r2SCAN predicts that Ta3Te (C2/m) has a density of 12.42 g/cc, an E_hull (compound itself excluded from the hull) of 61 meV/atom, a cohesive energy of the solid of 6.68 eV per atom and a density of states at the Fermi energy of 0.87 per eV per atom.
r2SCAN gives Ca3PBr3 (Pm-3m) a density of 3.206 g/cc, a mean nearest-neighbour distance of 2.936 angstrom, an a of 5.872 angstrom and an average P-site bond length (6 nearest neighbors) of 2.936 angstrom.
r²SCAN+rVV10 gives ordered K1.5Na0.5MoO4 (C2/c) a density of 3.32 g/cc, an E_hull (compound itself excluded from the hull) of 1 meV/atom and a cohesive energy of the solid of 5.06 eV per atom.
r²SCAN+rVV10 predicts that KBeAlAsP (Imm2) has a density of 2.90 g/cc, an E_hull (compound itself excluded from the hull) of -7 meV/atom and a cohesive energy of the solid of 3.66 eV per atom.